DFT results

Calculations on cubic spinel zinc gallate (temperature: 300, bands: hse06, carriers: electrons, doping: 19) with derived from HSE06 and from r2SCAN's bands fitted to HSE06's (with spin-orbit coupling) yield a calculated E_g^SOC of 4.40 eV.
Calculations on Rb2TcF6 (rubidium technetium fluoride) in P-3m1 with r2SCAN meta-GGA yield a hole effective mass in the ab plane of 21 m_0.
With r2SCAN meta-GGA, we obtain for Hf2MoZn intermetallic in P4/mmm a shear modulus μ of 58.8 GPa, an E of 155 GPa, a Poisson's ratio ν of 0.32, a crystal density of 12 g/cm3, a B of 144 GPa and a universal anisotropy factor A_U of 0.68.
Calculations on Li2C2H2N10·3H2O in P-1 with r2SCAN+D4 yield a K_0 of 30 GPa.
Calculations on Ba2O9Si3Sr in R-3m with r2SCAN meta-GGA yield an average electron effective mass of 0.43 m_0.
Calculations on Mg2Ir6B (magnesium iridium boride) in Fm-3m with r2SCAN meta-GGA yield an ε_1 at 633 nm of -8.2 and an ε_2 at 633 nm of 25.
With r2SCAN meta-GGA, we obtain for F2N2SY4 in R-3m a V/N of 15.6 Å³/atom.
With r2SCAN meta-GGA, we obtain for Ti2NbMoN2 (titanium niobium molybdenum nitride) in P4mm a crystal density of 7.012 g/cm3, an average distance from each atom to its closest neighbor of 2.036 Å, a mean shortest distance from Mo to any other atom of 2.042 Å and a mean shortest distance from Nb to any other atom of 2.117 Å.
With DFT (PBEsol), we obtain for Lu2O2Te in Pmmn a calculated lowest direct bandgap of 2.10 eV.
With r2SCAN meta-GGA, we obtain for La2TiVN5 (lanthanum titanium vanadium nitride) in Cmc21 a K_0 of 142 GPa.
With CHGNet 0.3.0 (machine-learned potential), we obtain for CsCl-type ruthenium aluminide (-1.5% uniaxial strain along [111]) a lowest zone-center optical phonon frequency (negative if imaginary) of 160.0 cm^-1.
Calculations on the 193Ir Mössbauer spectrum of DyIrSi3 in I4mm with r2SCAN meta-GGA yield an Ir isomer shift δ (vs. Ir metal) of 0.81 mm/s.
Calculations on Al4As3Sb in I-42m with vdW-DF3-opt2 yield a directionally averaged hole effective mass (harmonic mean) of 0.202 m_0 and a ΔE relative to the P-4m2 configuration of -1.589 meV per atom.
Calculations on a film of Sr2Ru3O10(100) on TaRu(110) with r2SCAN+rVV10 yield a work of separation W_sep of 4.17 J/m2, a d_min (film–substrate) of 1.82 Å and a contact potential difference Φ(film) − Φ(substrate) of -0.514 eV.
With r2SCAN+rVV10 with HSE06 band edges, we obtain for the H interstitial in AsS3Sc in Pnma (in the growth that favours it most) an E_form at the VBM (q = +1) of -0.26 eV and an E_form at the VBM (q = -1) of 2.59 eV.
With LDA+U, we obtain for an isolated sheet of MgMn2O8 (magnesium manganese oxide) in P-3m1 (1 layer) a surface electron affinity (EA) of 6.56 eV.